With DFT-r2SCAN, we obtain for NdNi2Sn2 (P4/nmm, No. 129) (remark: 4f levels left out) a calculated electronic band gap of 0.00 eV. Calculations on CsCeS2Cl (P21/m) with r2SCAN+rVV10 yield a splitting of the top two valence bands of 0.04 eV. With r2SCAN+rVV10, we obtain for barium peroxide (Pnma, No. 62) an E_form of -2.14 eV/atom. In experiments on BaO2 (I4/mmm), the formation enthalpy is -151.9 kcal/mol (single crystal, 298 K). With DFT-r2SCAN, we obtain for Sc2MoAl3 (R-3m) a spectral reflectance R(λ) at 450 nm of 53 %, a spectral reflectance R(λ) at 550 nm of 50 %, a spectral reflectance R(λ) at 633 nm of 51 % and a spectral reflectance R(λ) at 650 nm of 51 %. Calculations on Ca2Mn2Ge2C (C2/m, No. 12) with DFT-PBEsol (remark: without LO-TO splitting) yield a highest phonon wavenumber at q = 0 (without LO–TO splitting) of 628 cm-1. With DFT-HSE06, we obtain for K3ScTe3 (C2/m, No. 12) a calculated electronic band gap of 2.59 eV. With r2SCAN with spin–orbit coupling, we obtain for hole carriers in Sc3TaO7 (C222_1, No. 20) a thermopower at 900 K for a doping level of 1e+18 cm⁻³ of 788 uV/K, a thermopower at 900 K for a doping level of 1e+19 cm⁻³ of 589 uV/K, a thermopower at 900 K for a doping level of 1e+20 cm⁻³ of 391 uV/K and a thermopower at 900 K for a doping level of 1e+21 cm⁻³ of 197 uV/K. With PBEsol+SOC, we obtain for Fe2In3 (P-3m1) a net spin moment of 0.87 μB/atom. Calculations on MgCo2In5 (P4_2/m, No. 84) with DFT-r2SCAN yield a C16 of 4.4 GPa. Calculations on Hf5Co4Zn (P4/mmm, No. 123) with DFT-r2SCAN yield a maximum spin moment within an atomic sphere of 1.49 μ_B. Calculations on Na2MnSe2 (Ibam) with r2SCAN+rVV10 yield an electron band mass of 0.53 m_e. Calculations on Pt3Zn (I4/mmm, No. 139) with DFT-r2SCAN yield an Im ε_inter at ħω = 3 eV of 15 and an Im ε_inter at ħω = 5 eV of 4.9. Calculations on dysprosium phosphide(111) (Fm-3m, No. 225) (outermost layer half a plane of Dy, subsurface P) with DFT-r2SCAN yield an outward displacement of the outermost Dy atoms relative to the slab centre of -0.40 Å. With DFT-r2SCAN, we obtain for Pd4Sb (I4/m, No. 87) a real part of the relative permittivity at 633 nm of -6.5 and an ε2 at 633 nm of 16. Calculations on a F_Te center in Cd4Te3Se (R3m, No. 160) (at (0, 0, 0.94) on Wyckoff site 3a, growth optimized to form this defect) with r2SCAN+rVV10 with HSE06 band edges yield a formation energy with the Fermi level at midgap of 1.01 eV. Calculations on C17H13FO4S (P-1) with r2SCAN+rVV10 yield an E_form of -0.21 eV/atom. With r2SCAN+rVV10 with HSE06 band edges, we obtain for Immm RbO(011) on Fm-3m K2Pt(110) a barrier height for holes going from RbO to K2Pt of 0.00 eV and a barrier height for electrons going from K2Pt to RbO of 1.67 eV. Calculations on zinc cyanamide (R-3m, No. 166) (at T = 300 K) with DFT-r2SCAN yield a frequency below which phonons contribute 50% of κL in 100 nm grains of 99 cm-1 and a frequency below which phonons contribute 90% of κL in 100 nm grains of 256 cm-1. Calculations on In(TeO3)F (Pnma, No. 62) with r2SCAN+rVV10 yield a bulk modulus B0 of 39 GPa. With r2SCAN+rVV10, we obtain for Fr2NaSbCl6 (Fm-3m, No. 225) a zz component of the Fr electric-field-gradient tensor in its principal axis system of 0.00 ×10²¹ V/m², a zz component of the Na electric-field-gradient tensor in its principal axis system of 0.00 ×10²¹ V/m², a zz component of the Sb electric-field-gradient tensor in its principal axis system of 0.00 ×10²¹ V/m², a zz component of the Cl electric-field-gradient tensor in its principal axis system of 10.3 ×10²¹ V/m², a ηQ(Cl) of 0.00 and a magnitude of CQ(Cl) of 20.3 MHz. Calculations on Sr2Ag3Zn4Ga (P-4m2, No. 115) with DFT-r2SCAN yield a hyperbolic bandwidth of 0.00 eV and an average imaginary part of the interband relative permittivity (800–2500 nm) of 44. With r2SCAN+rVV10, we obtain for Rb5AuO2Te (P4/mmm, No. 123) a modulus of elasticity in shear of 10.9 GPa, a Young's modulus E of 28.5 GPa, a lateral contraction ratio ν of 0.30, a density ρ of 4.37 g/cc, a bulk modulus B of 23.8 GPa and a universal anisotropy index (5G_V/GR + KV/KR − 6) of 0.97. Calculations on Ba2SrThSe7 (Imm2, No. 44) with r2SCAN+rVV10 yield a cell volume per atom of 30.6 A^3/atom. With DFT-r2SCAN, we obtain for In2GeSTe2 (P3m1, No. 156) a DOS within ~0.2 eV of EF of 0.257 states/eV per atom.